Calculated properties

[HSE06] Ba2ZrRuO6 (No. 225): calculated least direct gap = 1.68 eV
[HSE06] beta-Ga2O3 (C2/m), Li on Ga's site next to interstitial Li (remark: shallow levels aren't counted): lowest stable charge = -1 e
[r2SCAN+rVV10] Cs2TiCl6 (No. 225): bulk modulus = 16 GPa
[r2SCAN] Li2CrTiSe4 (No. 10): magnetic moment = 0.5 μB per atom
[r2SCAN] YScTe3Se (P-1): volume = 30 Å³ per atom
[r2SCAN] ScZrMn4 (No. 216): interband ε2 (3 eV) = 15, interband ε2 (5 eV) = 7.6
[r2SCAN+rVV10] Cs7Pb7O9(BO3) (R3): density = 6.19 g/cm³, energy above competing phases = 52 meV/atom, cohesive energy = 4.03 eV/atom
[r2SCAN] Al5GaP5As (No. 1): calculated band gap = 1.8 eV
[r2SCAN] CoRuSn4 (No. 97): nearest neighbours (Co–Ru) = 2.73 Å, nearest neighbours (Co–Sn) = 2.79 Å
[r2SCAN] BaMn2As2 (1 0 3) (No. 139), outermost layer Mn, subsurface As, from the bulk band edges: surface electron affinity = 3.1 eV
[r2SCAN] Tm2Te4SO14 (No. 2): field gradient Vzz (S) = -1.35 ×10²¹ V/m², field gradient's asymmetry (S) = 0.42, quadrupole coupling size (S) = 2.27 MHz, highest NQR line (S) = 1.17 MHz
[HSE06] Cs2ReI4Cl2 (No. 12): calculated band gap = 2.3 eV
[r2SCAN+rVV10 with HSE06 band edges] MoSTe/HfNI van der Waals heterostructure (remark: this method failed a lab check: barrier for holes): hole barrier from the lower sheet into the upper = -0.476 eV
[r2SCAN+U] CaWF6 (No. 148): electron density of states mass = 6.4 m_e, effective density of conduction states at 300 K = 4.1e+20 per cm³, distance to the next conduction band of its spin = 2.19 eV, distance to the conduction bottom of the other spin = 1.02 eV, hole mass = 19 m_e, hole density of states mass = 15 m_e
[DD-RSH-CAM] post-perovskite MgGeO3, Li_Mg defect (remark: further charges may be stable): transition level above valence band (0/-1) = 1.92 eV, transition level below conduction band (0/-1) = 4.32 eV
[r2SCAN] RhPt12Ga3 (No. 123): magnetic moment = 0.1 μB per atom
[PBEsol] MgVMo3N6 (P6322), (11-23) surface: surface energy = 2.3 J/m²
[r2SCAN] Na2PdS2 (Cmc21), neutral S vacancy, S-rich: formation energy = 2.5 eV
[r2SCAN] Ni7Ag (Fm-3m) (remark: without LO-TO splitting): highest zone-center phonon = 315 cm⁻¹
[r2SCAN+rVV10] BaAg2GeS4 (1 0 1) (No. 121): surface energy = 0.6 J/m²
[r2SCAN] amorphous Ge36As29Se35 (remark: a learned potential made the glass): static dielectric constant = 14.280
[r2SCAN+rVV10] CuSn(NH3)2(OH)6 (No. 2): isochoric specific heat at 298 K = 0.819 J/(g K)
[r2SCAN+rVV10] BaBiCuTe3 (No. 11): distance to the next valence band = 0.29 eV
[r2SCAN+rVV10] Zr(0001)–Li2O(110) interface (remark: this method failed a lab check: a work of adhesion's change between two substrates): work of separation = 1.78 J/m², work of adhesion (at most twice the metal's surface energy) = 1.78 J/m², contact angle = 95 degrees